{"compound": "Ba1 Ca1 Te2", "space_group": "No. 12", "method": "r2SCAN+rVV10", "electron effective mass along an axis tilted 3 degrees from [10−1] [m0]": 0.34, "conduction-band effective mass along b [m0]": 0.35, "effective electron mass at 28° to the ab-plane normal [m0]": 0.52}
{"compound": "Cs2MgMnF6", "space_group": "R3m", "method": "r2SCAN+U", "in-plane (ab) electron effective mass [m0]": 0.51, "electron effective mass along [001] [m0]": 0.56}
{"compound": "NaBi2SbO6", "space_group": "R3", "method": "r2SCAN", "in-plane (ab) electron effective mass [m0]": 1.9, "electron effective mass along [001] [m0]": 0.86}
{"compound": "RbK3Cu2As2", "space_group": "Pm", "method": "r2SCAN+rVV10", "conduction-band effective mass along b [m0]": 0.23, "electron effective mass along an axis tilted 2 degrees from [10−1] [m0]": 0.69, "electron effective mass along an axis tilted 5 degrees from [101] [m0]": 0.75}
{"compound": "C18H15N3O", "space_group": "P21", "method": "r2SCAN+rVV10", "electron effective mass at 3° from the c axis [m0]": 2.9, "conduction-band effective mass along b [m0]": 8.2}
{"compound": "Cs2SeBr4", "space_group": "I4/mmm", "method": "r2SCAN+rVV10", "in-plane (ab) electron effective mass [m0]": 0.50}
{"compound": "C7H5Cl5OTi", "space_group": "No. 2", "method": "r2SCAN+rVV10", "electron effective mass me* (25° off the b-axis) [m0]": 4.9, "electron effective mass at 18° from the normal to the bc plane [m0]": 13, "electron effective mass at 14° from the c axis [m0]": 34}
{"compound": "Be1 Ge2 O6 Sr1", "space_group": "No. 15", "method": "r2SCAN", "electron effective mass at 8° from the c axis [m0]": 0.38, "conduction-band effective mass along b [m0]": 0.53, "electron effective mass at 8° from the normal to the bc plane [m0]": 0.55}
{"compound": "Al1 Ba1 F7 Zn1", "space_group": "No. 14", "method": "r2SCAN", "electron effective mass at 19° from the normal to the bc plane [m0]": 0.57, "conduction-band effective mass along b [m0]": 0.58, "electron effective mass at 19° from the c axis [m0]": 0.61}
{"compound": "Br5 Cs2 Rb3", "space_group": "No. 12", "method": "r2SCAN+rVV10", "conduction-band effective mass along b [m0]": 0.39, "electron effective mass at 11° from the a axis [m0]": 0.43, "effective electron mass at 11° to the ab-plane normal [m0]": 0.44}
{"compound": "O22 Pr4 Si4 V5", "space_group": "No. 2", "method": "r2SCAN+U", "electron effective mass at 3° from the a axis [m0]": 0.64, "me* at 11° from the (010) plane normal [m0]": 6.1}
{"compound": "As2 Cs2 Hg1 K2", "space_group": "No. 166", "method": "r2SCAN+rVV10", "in-plane (ab) electron effective mass [m0]": 0.31, "electron effective mass along [001] [m0]": 0.36}
{"compound": "As2 O6 Sr1", "space_group": "No. 162", "method": "r2SCAN", "in-plane (ab) electron effective mass [m0]": 0.43, "electron effective mass along [001] [m0]": 0.64}
{"compound": "Ag1 Cd1 K1 Se2", "space_group": "No. 67", "method": "r2SCAN+rVV10", "conduction-band effective mass along b [m0]": 0.18, "electron effective mass along a [m0]": 0.35, "electron effective mass along [001] [m0]": 0.43}
{"compound": "Cs2NiBr5", "space_group": "I4mm", "method": "r2SCAN+U+rVV10", "in-plane (ab) electron effective mass [m0]": 1.7, "electron effective mass along [001] [m0]": 30}
{"compound": "CaUO3", "space_group": "Pmma", "method": "r2SCAN+U", "electron effective mass along a [m0]": 0.74, "conduction-band effective mass along b [m0]": 1.1, "electron effective mass along [001] [m0]": 1.4}
{"compound": "Au1 Ga1 S2", "space_group": "No. 122", "method": "r2SCAN", "in-plane (ab) electron effective mass [m0]": 0.11, "electron effective mass along [001] [m0]": 0.081}
{"compound": "Au1 O2 Y1", "space_group": "No. 166", "method": "r2SCAN", "in-plane (ab) electron effective mass [m0]": 0.35, "electron effective mass along [001] [m0]": 0.88}
{"compound": "RaCo3V2O8(OH)2", "space_group": "R-3m", "method": "r2SCAN+U", "in-plane (ab) electron effective mass [m0]": 3.6, "electron effective mass along [001] [m0]": 8.9}
{"compound": "Hg1 Mg1 O4 Pt1", "space_group": "No. 74", "method": "r2SCAN", "electron effective mass along a [m0]": 0.42, "electron effective mass along [001] [m0]": 0.48, "conduction-band effective mass along b [m0]": 0.63}
{"compound": "Am1 Mg1 O6 Ru1 Sr1", "space_group": "No. 7", "method": "r2SCAN", "electron effective mass at 2° from the c axis [m0]": 3.5, "conduction-band effective mass along b [m0]": 5.5, "electron effective mass at 2° from the normal to the bc plane [m0]": 8.1}
{"compound": "Cl4 La3 O4 Sb1", "space_group": "No. 25", "method": "r2SCAN", "electron effective mass along a [m0]": 0.97, "conduction-band effective mass along b [m0]": 1.2, "electron effective mass along [001] [m0]": 4.0}
{"compound": "Gd1 Rb1 Se3 Zn1", "space_group": "No. 63", "method": "r2SCAN+rVV10", "electron effective mass along a [m0]": 2.8, "electron effective mass along [001] [m0]": 4.5, "conduction-band effective mass along b [m0]": 12}
{"compound": "CuScSeS", "space_group": "C2/m", "method": "r2SCAN", "electron effective mass at 10° from the c axis [m0]": 0.63, "conduction-band effective mass along b [m0]": 1.1, "electron effective mass at 10° from the normal to the bc plane [m0]": 2.9}